Simulation summary

PET-OMAD-S (machine-learned potential) run on zinc-blende CdTe (space group F-43m, #216), +1% equibiaxial strain in (110) finished: lowest q = 0 optical phonon frequency ν_opt (minus sign if imaginary) = 139.8 cm⁻¹
DFT-PBEsol run on cubic WPtSi (space group F-43m, #216) finished: lowest q = 0 optical phonon frequency ν_opt (minus sign if imaginary) = 176.5 cm⁻¹
DFT-PBEsol run on smithsonite (ZnCO3) (space group R-3c), +1.5% biaxial strain in the (0001) plane finished: lowest q = 0 optical phonon frequency ν_opt (minus sign if imaginary) = 144.4 cm⁻¹, average high-frequency dielectric constant = 3.498, n∞ (orientational average) = 1.870, birefringence (ne − no) = -0.270 [observed: unstrained ZnCO3 (R-3c): refractive index = 1.7; unstrained ZnCO3 (smithsonite, R-3c): size of the birefringence = 0.23 (at 589 nm)]
SevenNet-0 (machine-learned potential) run on tetragonal ordered K3OBr0.5I0.5 (space group P4/mmm, #123) finished: lowest q = 0 optical phonon frequency ν_opt (minus sign if imaginary) = 38.54 cm⁻¹
PET-MAD-S 1.6 (machine-learned potential) run on fluorite-type CoSi2, [110] axis strained by +2%, remaining dimensions unchanged finished: lowest q = 0 optical phonon frequency ν_opt (minus sign if imaginary) = 280.9 cm⁻¹
DFT-PBEsol run on tetragonal MgZn2O3 (space group I-4m2, #119) finished: lowest q = 0 optical phonon frequency ν_opt (minus sign if imaginary) = 115.6 cm⁻¹, average lattice thermal conductivity at 300 K = 31.36 W/mK, κ_lat ⊥ c at 300 K = 34.70 W/mK, average lattice thermal conductivity of the isotopically pure crystal at 300 K = 33.72 W/mK
PET-MAD-S 1.6+D3(BJ) (machine-learned potential) run on monoclinic ordered AlP0.25As0.5Sb0.25 (space group Cm, #8), cell parameters taken from Ga4PAs2Sb finished: lowest q = 0 optical phonon frequency ν_opt (minus sign if imaginary) = 63.45 cm⁻¹
PET-MAD-S 1.6 (machine-learned potential) run on ScAlP2 (space group P3m1) finished: lowest q = 0 optical phonon frequency ν_opt (minus sign if imaginary) = 75.52 cm⁻¹, average lattice thermal conductivity at 300 K = 13.13 W/mK, κ_lat ⊥ c at 300 K = 15.21 W/mK, κL along the c axis at 300 K = 8.961 W/mK, average lattice thermal conductivity of the isotopically pure crystal at 300 K = 13.13 W/mK
DFT-PBEsol run on tetragonal SrZrO2Se (space group P4/mmm, #123), cell parameters taken from SrZrO2S finished: lowest q = 0 optical phonon frequency ν_opt (minus sign if imaginary) = -167.5 cm⁻¹, average high-frequency dielectric constant = 6.434, n∞ (orientational average) = 2.536
DFT-PBEsol run on cubic CsK2Sb (space group Fm-3m, #225) finished: lowest q = 0 optical phonon frequency ν_opt (minus sign if imaginary) = 50.17 cm⁻¹
DFT-PBEsol run on trigonal SrGaSnH (space group P3m1, #156), -0.8% equibiaxial strain in (0001) finished: lowest q = 0 optical phonon frequency ν_opt (minus sign if imaginary) = 108.7 cm⁻¹
DFT-PBEsol run on rhombohedral HfSiC2 (space group R3m, #160) finished: lowest q = 0 optical phonon frequency ν_opt (minus sign if imaginary) = 124.0 cm⁻¹
SevenNet-l3i5 (machine-learned potential) run on Ti (space group P6/mmm) finished: lowest q = 0 optical phonon frequency ν_opt (minus sign if imaginary) = 30.61 cm⁻¹
DFT (r2SCAN) run on beta-Sn (space group I41/amd), +0.8% biaxial strain in the (001) plane finished: lowest q = 0 optical phonon frequency ν_opt (minus sign if imaginary) = 47.07 cm⁻¹
DFT-PBEsol run on tetragonal InGa2P3 (space group I-4m2, #119) finished: lowest q = 0 optical phonon frequency ν_opt (minus sign if imaginary) = 71.18 cm⁻¹, average lattice thermal conductivity at 300 K = 44.23 W/mK, κ_lat ⊥ c at 300 K = 50.59 W/mK, average lattice thermal conductivity of the isotopically pure crystal at 300 K = 46.11 W/mK
vdW-DF-cx run on Mg2PCl (space group R3m) finished: lowest q = 0 optical phonon frequency ν_opt (minus sign if imaginary) = 55.22 cm⁻¹